lead diselenite (P21/c) by MACE-MPA-0 (machine-learned potential) -> unit cell volume 569.8 Å³, number of formula units Z 4, volume per atom 17.81 Å³
ZrSc2Ca3O9 (P-3m1) by DFT (PBEsol) -> cell volume 204.0 Å³, number of atoms in the cell 15
lonsdaleite silicon by modified Tersoff (force field) -> cell volume V (4 atoms) 80.21 Å³, volume per atom 20.05 Å³
CdTl2GeS4 (I-42m) by r2SCAN meta-GGA -> unit cell volume (16 atoms) 403.5 Å³
antifluorite distrontium silicide by r2SCAN meta-GGA -> cell volume (Z = 4) 444.0 Å³
AsSb (P63mc) by r2SCAN+rVV10 -> cell volume V 126.1 Å³, number of atoms in the cell 4
Mn3BaKAs3 (P4/nmm) by r2SCAN+rVV10 -> volume of the conventional unit cell 373.4 Å³, number of atoms in the cell 16
Be2Cd3O5 (Cmc21) by r2SCAN meta-GGA -> volume of the conventional unit cell (Z = 4) 458.0 Å³
Ti6Fe2O15 (Pmm2) by r2SCAN+U -> unit cell volume (Z = 1) 255.3 Å³, volume per atom 11.10 Å³
CsCuPo3Se (P212121) by r2SCAN+rVV10 -> unit-cell volume (24 atoms) 826.1 Å³
NbS2Cl2 (Cm) by r2SCAN+rVV10 -> unit cell volume 422.0 Å³, number of formula units Z 4, volume per atom 21.10 Å³
CuAgPt (I4mm) by SOGGA11 -> cell volume V 91.03 Å³, number of formula units Z 2
Sn2Mn5Si (Cmmm) by DFT (PBEsol) -> unit-cell volume 207.1 Å³, number of atoms in the cell 16
HgCd6Te7 (R3m) by Stillinger-Weber (force field) -> conventional cell volume (hexagonal axes, Z = 3) 1425 Å³
MoAsF (R3m) by PBE+D3(BJ) -> unit cell volume (hexagonal axes) 143.6 Å³, number of atoms in the cell 9
ZnSnO2 (P4mm) by PBE+D3(BJ) -> cell volume V (Z = 3) 202.4 Å³